intermetallic La13Ga2 (space group P-1) was studied in r²SCAN, where its unit cell volume equals 521.9 Å³ and its number of atoms in the cell equals 15. Within OFR2, L12 Cu3Pd is found to have a volume of the conventional unit cell (4 atoms) of 48.89 Å³. Within PET-OMat-S (machine-learned potential), cubic mercuric telluride (space group F-43m) is found to have a cell volume V of 296.6 Å³ and a number of formula units Z of 4. Within r²SCAN, layered hexagonal MoMgN2 is found to have a unit-cell volume of 77.12 Å³ and a number of atoms in the cell of 8. Within r²SCAN, lanthanum ruthenium germanide (La3RuGe2) (space group Pnma) is found to have a unit-cell volume of 638.4 Å³, a number of atoms in the cell of 24 and a volume per atom of 26.60 Å³. sodium indium aluminum telluride (Na2InAlTe4) (space group I-4) was studied in PET-OMat-S (machine-learned potential) (remark: doubtful: it relaxed to a cell whose proportions differ from the given one's by over 8%), where its unit cell volume equals 598.2 Å³ and its number of formula units Z equals 2. Within r²SCAN+D4+SOC, C3BrN (space group P21/m) is found to have a unit cell volume of 188.2 Å³ and a number of formula units Z of 2. Within r²SCAN, intermetallic Ba3Ca2Au3 (space group Cmcm) is found to have a unit-cell volume (32 atoms) of 1119 Å³. AlCl3 (aluminium chloride) (space group C2/m) was studied in PET-MAD-S 1.6+D3(BJ) (machine-learned potential), where its volume of the conventional unit cell equals 353.3 Å³ and its number of atoms in the cell equals 16. Mg2AsCl (space group R3m) was studied in PBE, where its unit cell volume (hexagonal axes) equals 329.5 Å³ and its number of atoms in the cell equals 12. LaCuOSe (space group P4/nmm) was studied in r²SCAN, where its volume of the unit cell equals 145.1 Å³, its number of atoms in the cell equals 8 and its volume per atom equals 18.14 Å³. barium rhodium boride (BaRh2B2) (space group I4/mmm) was studied in PBE, where its volume of the conventional unit cell equals 176.6 Å³ and its number of formula units Z equals 2. CdMnTe2 (space group P4/mmm) was studied in PBE (remark: not the ground state), where its volume of the conventional unit cell equals 106.2 Å³ and its number of formula units Z equals 1. Within PBEsol+D3(BJ), Zn4SeS3 (space group P-43m) is found to have a volume of the unit cell (8 atoms) of 155.3 Å³. Within rSCAN, SiO2 (silicon dioxide) (space group C2) is found to have a unit cell volume of 408.1 Å³ and a number of formula units Z of 8. K4H4TeSSe2 (space group Cm) was studied in HSE12s, where its unit cell volume (24 atoms) equals 652.1 Å³.